DFT results

[r2SCAN] Ca3SbO6 [R-3]: μ_0M_s = 0.081 T, spin polarization at the Fermi level = -100 %
[r2SCAN] Ti₂Co [Cmcm]: μ_0M_s = 0.008 T, spin polarization at the Fermi level = 40 %